DFT results

Calculations on the tungsten aluminum boride W2AlB [P63/mmc] with DFT-r2SCAN yield a formation energy relative to the convex hull of 123 meV/atom, an atomization energy per atom of 6.57 eV per atom, a DOS(EF) of 0.52 per eV per atom, a bare linear specific-heat coefficient γb of 4.92 mJ/(mol K²), a calculated density of 12.42 g/cm3 and a formation energy E_f calculated with spin–orbit coupling (SOC) of -0.124 eV per atom. With r²SCAN+rVV10, we obtain for the copper palladium telluride CuPdTe3 [P21/m] a formation energy relative to the convex hull of 94 meV/atom, an atomization energy per atom of 3.36 eV per atom, a DOS(EF) of 0.40 per eV per atom, a bare linear specific-heat coefficient γb of 4.70 mJ/(mol K²), a calculated density of 7.28 g/cm3 and a formation energy E_f calculated with spin–orbit coupling (SOC) of -0.139 eV per atom. With PBEsol+DMFT, we obtain for HfVGe4 [C2/m] a Sommerfeld coefficient of 7.818 mJ/(mol K²). Calculations on MoFeIr6 intermetallic [P4/mmm] with DFT-r2SCAN yield a formation energy relative to the convex hull of 0.0 meV/atom, an atomization energy per atom of 6.87 eV per atom, a DOS(EF) of 0.58 per eV per atom, a bare linear specific-heat coefficient γb of 11.04 mJ/(mol K²), a calculated density of 19.15 g/cm3 and a formation energy E_f calculated with spin–orbit coupling (SOC) of -0.237 eV per atom. Calculations on Co2Pd2Ni5 [C2/m] with PBEsol+DMFT yield a Sommerfeld coefficient of 266.31 mJ/(mol K²). Calculations on the calcium platinum germanide Ca3Pt2Ge3 [Cmcm] with DFT-r2SCAN yield a formation energy relative to the convex hull of 12 meV/atom, an atomization energy per atom of 4.57 eV per atom, a DOS(EF) of 0.46 per eV per atom, a bare linear specific-heat coefficient γb of 8.64 mJ/(mol K²), a calculated density of 7.18 g/cm3 and a formation energy E_f calculated with spin–orbit coupling (SOC) of -0.907 eV per atom. Calculations on Li2PdF3Br [Amm2] with PBEsol+DMFT yield a Sommerfeld coefficient of 31.773 mJ/(mol K²). With DFT-r2SCAN, we obtain for Rh3Zn [I4/mmm] a formation energy relative to the convex hull of 16 meV/atom, an atomization energy per atom of 4.65 eV per atom, a DOS(EF) of 0.65 per eV per atom, a bare linear specific-heat coefficient γb of 6.12 mJ/(mol K²) and a calculated density of 11.43 g/cm3.